DFT results

r²SCAN+rVV10 run on Bi1 Ca1 K1 (space group Pnma) finished: crystallographic density Dx = 4.29 g/cm^3, energy relative to competing phases = -62 meV per atom, crystal binding energy relative to isolated atoms = 2.77 eV atom⁻¹
r2SCAN run on Cu1 O4 Sr2 Zn1 (space group P4/mmm) finished: crystallographic density Dx = 5.68 g/cm^3, energy relative to competing phases = 97 meV per atom, crystal binding energy relative to isolated atoms = 4.59 eV atom⁻¹
r²SCAN+rVV10 run on Al2 Au2 Sr1 (space group P4/nmm) finished: crystallographic density Dx = 8.48 g/cm^3, energy relative to competing phases = -19 meV per atom, crystal binding energy relative to isolated atoms = 4.08 eV atom⁻¹, density of states at the Fermi energy = 0.44 per eV per atom
r2SCAN run on trigonal potassium fluorogermanate finished: crystallographic density Dx = 3.50 g/cm^3, energy relative to competing phases = -76 meV per atom, crystal binding energy relative to isolated atoms = 4.21 eV atom⁻¹ [experiment: density 3.32 g/cm³]
r2SCAN run on Ni6 Ta1 Zr1 (space group P-6m2) finished: crystallographic density Dx = 10.48 g/cm^3, energy relative to competing phases = 11 meV per atom, crystal binding energy relative to isolated atoms = 5.58 eV atom⁻¹, density of states at the Fermi energy = 0.42 per eV per atom
r²SCAN+D4 run on lithium hydroxide (LiOH) (space group R3m) finished: crystallographic density Dx = 1.76 g/cm^3, energy relative to competing phases = 56 meV per atom [experiment: LiOH (P4/nmm): density 1.46 g/cm³]
r2SCAN run on Au2 Nb1 (space group P6/mmm) finished: crystallographic density Dx = 15.66 g/cm^3, energy relative to competing phases = -29 meV per atom, crystal binding energy relative to isolated atoms = 4.59 eV atom⁻¹, density of states at the Fermi energy = 0.27 per eV per atom
r²SCAN+rVV10 run on β1-K2ThF6 finished: crystallographic density Dx = 5.06 g/cm^3, energy relative to competing phases = -34 meV per atom, crystal binding energy relative to isolated atoms = 5.44 eV atom⁻¹ [experiment: density 4910 kg/m³, or 4.91 g/cm³ (hexagonal)]
r2SCAN run on B7 C9 Ce4 (space group Pmm2) finished: crystallographic density Dx = 5.66 g/cm^3, energy relative to competing phases = 48 meV per atom, crystal binding energy relative to isolated atoms = 6.82 eV atom⁻¹, density of states at the Fermi energy = 0.32 per eV per atom
r2SCAN run on Be3 La1 Pd2 (space group P6/mmm) finished: crystallographic density Dx = 6.84 g/cm^3, crystal binding energy relative to isolated atoms = 4.30 eV atom⁻¹, density of states at the Fermi energy = 0.643 per eV per atom
r²SCAN+rVV10 run on ThZrCl8 (space group C2) finished: crystallographic density Dx = 3.75 g/cm^3, crystal binding energy relative to isolated atoms = 4.58 eV atom⁻¹
PBEsol run on β-lead difluoride finished: crystallographic density Dx = 7.965 g/cm^3, average distance from each atom to its closest neighbor = 2.551 Å, a-axis lattice constant = 5.891 Å, mean bond length between the Pb site and its 8 nearest neighbours = 2.551 Å [experiment: density 7.79 g/cm³ (fluorite, single crystal, 300 K, X-ray density), a = 5.927 Å (β, fluorite type)]
PBE run on Hf2 O9 Ta2 (space group P-1) finished: crystallographic density Dx = 9.16 g/cm^3, energy relative to competing phases = 69 meV per atom, crystal binding energy relative to isolated atoms = 7.46 eV atom⁻¹
PBE run on Cl6 Mn1 Rb2 V1 (space group Fm-3m) finished: crystallographic density Dx = 3.18 g/cm^3, energy relative to competing phases = 51 meV per atom, crystal binding energy relative to isolated atoms = 3.44 eV atom⁻¹
r2SCAN run on Cu2 Fe1 Mn1 S4 (space group I-4) finished: crystallographic density Dx = 4.12 g/cm^3, energy relative to competing phases = 24 meV per atom, crystal binding energy relative to isolated atoms = 4.04 eV atom⁻¹, density of states at the Fermi energy = 0.50 per eV per atom
r2SCAN run on Pt2 Sc1 Si1 (space group Cmcm) finished: crystallographic density Dx = 12.11 g/cm^3, energy relative to competing phases = -16 meV per atom, crystal binding energy relative to isolated atoms = 6.23 eV atom⁻¹, density of states at the Fermi energy = 0.25 per eV per atom
PBE run on Zr5Ge3C (space group P63/mcm) finished: crystallographic density Dx = 7.08 g/cm^3, energy relative to competing phases = -30 meV per atom, crystal binding energy relative to isolated atoms = 6.44 eV atom⁻¹, density of states at the Fermi energy = 0.64 per eV per atom
r2SCAN run on B2 Lu1 Ru2 (space group I4/mmm) finished: crystallographic density Dx = 9.34 g/cm^3, crystal binding energy relative to isolated atoms = 6.38 eV atom⁻¹, density of states at the Fermi energy = 0.34 per eV per atom
r2SCAN run on La1 Y1 (space group Pmmn) finished: crystallographic density Dx = 5.37 g/cm^3, crystal binding energy relative to isolated atoms = 3.97 eV atom⁻¹, density of states at the Fermi energy = 1.481 per eV per atom
r2SCAN run on Cl7 Cu1 Se1 (space group P1) finished: crystallographic density Dx = 2.53 g/cm^3, energy relative to competing phases = 55 meV per atom, crystal binding energy relative to isolated atoms = 2.18 eV atom⁻¹
r²SCAN+U run on Na2 O10 U3 (space group I4/mmm), NM calculation finished: crystallographic density Dx = 7.10 g/cm^3 [experiment: Na2 O10 U3 (rhombic): density 6.912 g/cm³ (powder)]
r²SCAN+rVV10 run on β-dipotassium ditelluride finished: crystallographic density Dx = 3.41 g/cm^3, energy relative to competing phases = 17 meV per atom, crystal binding energy relative to isolated atoms = 2.71 eV atom⁻¹
PBE run on Ag1 Ba1 Gd1 Te3 (space group Cmcm) finished: crystallographic density Dx = 6.52 g/cm^3, crystal binding energy relative to isolated atoms = 3.85 eV atom⁻¹
r2SCAN run on Be3 Cr2 Mg1 (space group P6_3/mmc) finished: crystallographic density Dx = 3.64 g/cm^3, crystal binding energy relative to isolated atoms = 3.26 eV atom⁻¹, density of states at the Fermi energy = 0.029 per eV per atom